Calculated properties

* Pt2CuSn (P4/mmm): r²SCAN average Bader volume of Pt 18.4 Å³, average Bader volume of Cu 11.1 Å³, average Bader volume of Sn 14.4 Å³
* orthorhombic SrSn2Se3 (Pmc21): r²SCAN+rVV10 average Bader volume of Sr 19.4 Å³, average Bader volume of Sn 24.5 Å³, average Bader volume of Se 33.5 Å³